Formula  Space group  Method  Result
Sr3Al2SnO9  P-3m1  r2SCAN  rms displacement along one axis at 298 K (Sr) 0.081 Å; rms displacement along one axis at 298 K (Al) 0.062 Å; rms displacement along one axis at 298 K (Sn) 0.052 Å; rms displacement along one axis at 298 K (O) 0.088 Å
BaGeO4Sr  No. 19  r2SCAN  rms displacement along one axis at 298 K (Ba) 0.094 Å; rms displacement along one axis at 298 K (Sr) 0.083 Å; rms displacement along one axis at 298 K (Ge) 0.071 Å; rms displacement along one axis at 298 K (O) 0.113 Å
maricite sodium iron phosphate  -  r²SCAN+U  rms displacement along one axis at 298 K (Na) 0.113 Å; rms displacement along one axis at 298 K (Fe) 0.081 Å; rms displacement along one axis at 298 K (P) 0.069 Å; rms displacement along one axis at 298 K (O) 0.090 Å
geikielite (MgTiO3)  R-3  r2SCAN  rms displacement along one axis at 298 K (Mg) 0.072 Å; rms displacement along one axis at 298 K (Ti) 0.061 Å; rms displacement along one axis at 298 K (O) 0.070 Å
HKNO2P  No. 148  r2SCAN  rms displacement along one axis at 298 K (K) 0.130 Å; rms displacement along one axis at 298 K (P) 0.096 Å; rms displacement along one axis at 298 K (O) 0.126 Å; rms displacement along one axis at 298 K (N) 0.102 Å; rms displacement along one axis at 298 K (H) 0.152 Å
Ba3ZrF10  Cmcm  r2SCAN  rms displacement along one axis at 298 K (Ba) 0.100 Å; rms displacement along one axis at 298 K (Zr) 0.079 Å; rms displacement along one axis at 298 K (F) 0.128 Å
Y2Cu2In  P4/mbm  r2SCAN  rms displacement along one axis at 298 K (Y) 0.093 Å; rms displacement along one axis at 298 K (Cu) 0.103 Å; rms displacement along one axis at 298 K (In) 0.104 Å
Bi5Gd3O12  No. 217  r2SCAN  rms displacement along one axis at 298 K (Gd) 0.082 Å; rms displacement along one axis at 298 K (Bi) 0.079 Å; rms displacement along one axis at 298 K (O) 0.099 Å
Co3Pt5  Cmmm  r2SCAN  rms displacement along one axis at 298 K (Co) 0.074 Å; rms displacement along one axis at 298 K (Pt) 0.062 Å